We ran GGA-PBEsol on CdSb (cadmium monoantimonide) (space group P4/mmm) and found that its unit cell volume (Z = 2) is 108.1 Å³.
We ran GGA-PBEsol on Ga2AlP3 (space group Cm) and found that its unit cell volume (24 atoms) is 485.3 Å³.
When BaTaNO2 (space group P4mm) is calculated with r²SCAN, the unit cell volume (5 atoms) is 71.44 Å³ and the volume per atom is 14.29 Å³.
We ran GGA-PBEsol on Pb4SSe2Te (space group C2/m) and found that its unit cell volume is 461.8 Å³ and its number of formula units Z is 2.
When Na4GaI5 (space group C2/m) is calculated with OFR2, the unit cell volume (Z = 2) is 648.9 Å³ and the volume per atom is 32.44 Å³.
We ran GGA-PBEsol on Zn2Sn2GeO8 (space group C2/m) and found that its unit cell volume (26 atoms) is 339.6 Å³ and its volume per atom is 13.06 Å³.
When SnNbSe2 (space group P63/mmc) is calculated with r2SCAN+rVV10, the unit cell volume (8 atoms) is 186.6 Å³ and the volume per atom is 23.33 Å³.
When LaFeSe3 (space group Pm-3m) is calculated with SevenNet-l3i5 (machine-learned potential), the unit cell volume is 110.3 Å³ and the number of formula units Z is 1.
We ran r²SCAN on TiGaSn (space group P4/mmm) and found that its unit cell volume is 1592 Å³ and its number of atoms in the cell is 78.
We ran GGA-PBEsol on cubic strontium hafnium oxide and found that its unit cell volume (5 atoms) is 68.93 Å³ and its volume per atom is 13.79 Å³.
When In2Sb2S3Se3 (space group R3m) is calculated with HSE06+D3(BJ), the unit cell volume (hexagonal axes) is 707.8 Å³, the number of formula units Z is 3 and the volume per atom is 23.59 Å³.
We ran PET-OMAD-S (machine-learned potential) on In2GaAl2As5 (space group Cm) and found that its unit cell volume (20 atoms) is 497.3 Å³ and its volume per atom is 24.86 Å³.